Computed values

DFT-r2SCAN predicts that Sr(N3)2 (Fddd) has a V/N of 14.9 A^3/atom.
DFT-r2SCAN predicts that NiSi3P4 (I-42m) has a constant-volume specific heat capacity at 298 K of 0.601 J g⁻¹ K⁻¹.